Calculated properties

Calculations on BaCoTeO₆ (No. 149) (element: O, face: (0 0 1)) with r²SCAN+U yield an E_f(V_O) at the surface of 0.92 eV.